First-principles data

compound; space group; functional; result; experimental value
orthorhombic Ba2 In1 K1 S4; Ama2, orthorhombic; r²SCAN; "density 4.15 g/cc; E_hull (compound itself excluded from the hull) 63 meV per atom; cohesive energy Ec 4.13 eV/atom"; -
monoclinic Fe1 Li2 O4 Ti1; Cm, monoclinic; r2SCAN+U; "density 4.09 g/cc; E_hull (compound itself excluded from the hull) 39 meV per atom"; -
orthorhombic As1 Sb1 Zn1; Pna2₁, orthorhombic; r2SCAN+D4; density 5.45 g/cc; -
monoclinic Br2 Cl4 Nb1 V1; C2, monoclinic; r2SCAN+U+rVV10; density 3.65 g/cc; -
cubic Na3PSe4; I-43m; GGA-PBE; "density 3.43 g/cc; E_hull (compound itself excluded from the hull) -12 meV per atom; cohesive energy Ec 2.91 eV/atom"; -
tetragonal K2 Li2 S4 Ti1; I4̄2m, tetragonal; r2SCAN+rVV10; "density 1.74 g/cc; E_hull (compound itself excluded from the hull) 50 meV per atom; cohesive energy Ec 4.00 eV/atom"; -
trigonal Ge1 K1 Pt1 Rb1; P3m1, trigonal; r2SCAN+rVV10; "density 4.84 g/cc; E_hull (compound itself excluded from the hull) 36 meV per atom; cohesive energy Ec 3.28 eV/atom; total DOS at the Fermi energy 0.31 per eV per atom"; -
cubic F1 Tl1; P4̄3m, cubic; r2SCAN+rVV10; "density 8.90 g/cc; E_hull (compound itself excluded from the hull) 36 meV per atom; cohesive energy Ec 3.47 eV/atom"; "F1 Tl1 (Pbcm): cohesive energy = 582 kJ/mol (heats of formation); F1 Tl1 (α): density = 8.36 g/cm³"
KMnSi2O6; C2/c; r2SCAN+U; "density 3.60 g/cc; E_hull (compound itself excluded from the hull) 32 meV per atom"; -
orthorhombic Ce1 F2 O1; P2₁2₁2₁, orthorhombic; r²SCAN; "density 6.36 g/cc; E_hull (compound itself excluded from the hull) 17 meV per atom; cohesive energy Ec 6.02 eV/atom"; -
rhombohedral As3 Ca2 Li3 Mg1; R3m, rhombohedral; r2SCAN+rVV10; "density 3.22 g/cc; E_hull (compound itself excluded from the hull) 14 meV per atom; cohesive energy Ec 3.36 eV/atom"; -
cubic F6 K2 Na1 Ni1; Fm3̄m, cubic; r2SCAN+U; density 3.28 g/cc; -
double perovskite Sr₂AlTaO₆; -; r²SCAN; "density 6.74 g/cc; E_hull (compound itself excluded from the hull) -55 meV per atom; cohesive energy Ec 6.59 eV/atom"; -
R-phase BiFeO₃; -; r2SCAN+rVV10; "density 8.48 g/cc; E_hull (compound itself excluded from the hull) -2 meV per atom; cohesive energy Ec 4.75 eV/atom"; density = 8.33 g/cm³ (rhombohedral R3c, powder, X-ray density, XRD Rietveld)
Ba2ZnBr4F2; Pm; r²SCAN; "density 4.79 g/cc; cohesive energy Ec 3.98 eV/atom"; -
rhombohedral Fe2 Ir1 Ni1 Pt1; R3m, rhombohedral; r²SCAN; "density 14.12 g/cc; cohesive energy Ec 5.48 eV/atom; total DOS at the Fermi energy 0.597 per eV per atom"; -